{"formula": "AlP(001) with an YGe overlayer", "xc": "r2SCAN with HSE06 band edges", "remark": "this method failed its lab check", "n-type SBH [eV]": 0.17, "p-type SBH [eV]": 2.09}
{"formula": "O-terminated diamond(001) with a TaPd3 overlayer", "xc": "r2SCAN with HSE06 band edges", "remark": "this method failed its lab check", "n-type SBH [eV]": 1.48, "p-type SBH [eV]": 3.81}
{"formula": "hexagonal Ti(0001) on an orthorhombic SiS2(100) substrate, fit 3", "xc": "r2SCAN+rVV10 with HSE06 band edges", "remark": "this method failed a lab check: a barrier's change between two metals on one substrate", "n-type SBH [eV]": 1.90, "p-type SBH [eV]": 1.98}
{"formula": "SiGe(001) with a Ru overlayer", "xc": "r2SCAN with HSE06 band edges", "n-type SBH [eV]": 0.665, "p-type SBH [eV]": 0.369}
{"formula": "fcc Cu(111) on a tetragonal Zr3GeO8(103) substrate, fit 2", "xc": "r2SCAN+rVV10 with HSE06 band edges", "remark": "this method failed a lab check: a barrier's change between two metals on one substrate", "n-type SBH [eV]": 2.30, "p-type SBH [eV]": 3.42}
{"formula": "SiGe(110) with a WGe2 overlayer", "xc": "r2SCAN with HSE06 band edges", "n-type SBH [eV]": 0.727, "p-type SBH [eV]": 0.308}
{"formula": "hexagonal YCu5(0001) on a rhombohedral BaSnF6(11-20) substrate", "xc": "r2SCAN+rVV10 with HSE06 band edges", "remark": "this method failed a lab check: a barrier's change between two metals on one substrate", "n-type SBH [eV]": 0.433, "p-type SBH [eV]": 7.32}
{"formula": "Ge in place of Si at the interface of NiSi2(111) on Si(111), type A", "case": "1.95×10¹⁴ per cm²", "xc": "r²SCAN", "remark": "an idealized interface; this method failed its lab check", "n-type Schottky barrier Φ_Bn [eV]": 0.52, "hole Schottky barrier height [eV]": 0.26}
{"formula": "AlGaAs2(001) with a CaSi overlayer", "xc": "r2SCAN with HSE06 band edges", "remark": "this method failed a lab check: a barrier's change between two contacts on one III–V crystal; this method failed a lab check: a barrier's change between two nitrides or other such compounds on Si or Ge", "n-type SBH [eV]": 0.778, "p-type SBH [eV]": 0.962}
{"formula": "ScAs on diamond(001)", "xc": "r2SCAN with HSE06 band edges", "remark": "this method failed its lab check", "n-type SBH [eV]": 4.27, "p-type SBH [eV]": 1.03}
{"formula": "Ge(001) with an YH2 overlayer", "xc": "r2SCAN with HSE06 band edges", "remark": "this method failed its lab check", "n-type SBH [eV]": 0.27, "p-type SBH [eV]": 0.38}
{"formula": "ZnO(10-10) with a PdTe2 overlayer", "xc": "r2SCAN with HSE06 band edges", "remark": "this method failed its lab check", "n-type SBH [eV]": 0.83, "p-type SBH [eV]": 1.67}